DFT results

With r2SCAN, we obtain for Pt5InGe in #123 an incompressibility of 211 GPa. Calculations on IrPtAl2 in #123 with HSE06 yield an incompressibility of 231 GPa.